DFT results

MnMg₂CaSe₄ [I4/mmm, tetragonal] by HSE06 hybrid DFT -> computed least direct gap 2.63 eV